Computed values

Formula & Case & Theory & Remark & ΔE$_{m}$ ([0 0 1] direction) [eV] \\
\hline
zircon-type HfSiO$_{4}$ & interstitial Fe diffusion, 3+ charge state, unpaired electrons: 5 & CCSD(T) embedded in RPA+ & this method missed its lab check & 0.45 \\